DFT results

[r2SCAN+U] LaTiF₆ (space group Immm): Nv at 300 K = 6.8e+20 cm⁻³
[HSE06+D3(BJ)] HfPt₄S₂Se₈ (space group P3̄m1), neutral V_S defect, 45-atom cell, μi = μi(pure element) (remark: doubtful: it includes the strain energy of another functional's geometry): ΔEf = 2.57 eV
[HSE06 hybrid DFT] IrAuS₄ (space group P2/m), +1.5% equibiaxial strain in (001): calculated band gap Eg = 1.23 eV
[SCAN+rVV10] Ti₃Co₂PtGe₃ (space group R32) (remark: doubtful: it includes the strain energy of another functional's geometry): enthalpy of formation = -0.74 eV atom⁻¹
[r2SCAN+rVV10] InBrF₂ (space group C2/m): mean In Bader volume = 12.8 Å^3, mean Br Bader volume = 35.8 Å^3, mean F Bader volume = 16.6 Å^3
[DFT (PBEsol)] beta-NaFeO2-type ZnGeN₂, Nb_Zn defect, 1 out of 8: cell length a = 5.502 Å, b = 6.489 Å, unit cell dimension c = 5.209 Å, average of the 4 shortest interatomic distances from the doping site = 2.100 Å, change in average atomic volume = 2.727 %
[r2SCAN meta-GGA] BaMgGa₃ (space group I4̄m2): shortest Ga–Ga bond length = 2.63 Å, Mg–Ga nearest-neighbor distance = 2.75 Å, Ba–Ga nearest-neighbor distance = 3.47 Å
[HSE06 + spin-orbit coupling] Lu(SeO3)F (space group P21/m), electrons: S (300 K, doping 1e+18 cm⁻³) = -566 uV/K, S (300 K, doping 1e+19 cm⁻³) = -369 uV/K, S (300 K, doping 1e+20 cm⁻³) = -182 uV/K, S (300 K, doping 1e+21 cm⁻³) = -54 uV/K
[r2SCAN+rVV10] Bi₁.₇₅As₀.₂₅S₃ (space group Pnma), chemically disordered alloy: enthalpy of formation = -0.41 eV atom⁻¹
[r2SCAN meta-GGA] Ge₄Se₃S (space group Pmn2₁), (010) surface plane, terminated by Ge₂SeS over Ge₂Se₂: surface formation energy = 0.22 J/m^2
[r2SCAN meta-GGA] HfFe₆P₄ (space group P6̄m2): mean Hf Bader volume = 12.4 Å^3, mean Fe Bader volume = 10.0 Å^3, mean P Bader volume = 14.3 Å^3
[HSE06 hybrid DFT] Cs₄HfSe₄ (space group I4̄2m): calculated band gap Eg = 3.69 eV
[r2SCAN meta-GGA] Zr₆AuBi₂ (space group P6̄2m): calculated density = 9.293 g/cm3, average distance from each atom to its closest neighbor = 2.921 Å, cell length a = 7.909 Å, unit cell dimension c = 3.834 Å, average of the 6 shortest interatomic distances from the Au site = 2.751 Å
[r2SCAN+U+rVV10] MnTaOF5·4H2O (space group P21): calculated min. direct gap = 2.97 eV
[r2SCAN meta-GGA] La2RhGa3 (space group Fmmm): imaginary part of the interband dielectric function at 0.5 eV = 98, imaginary part of the interband dielectric function at 0.75 eV = 53, imaginary part of the interband dielectric function at 1 eV = 30, imaginary part of the interband dielectric function at 1.25 eV = 26, imaginary part of the interband dielectric function at 1.5 eV = 17, imaginary part of the interband dielectric function at 2 eV = 10
[r2SCAN+rVV10] Sn₅Te₇ (space group P3̄m1): small-sphere absorption in water over the 400–700 nm range = 9.6 μm²/μm³, small-sphere absorption in water over the 700–1350 nm range = 7.0 μm²/μm³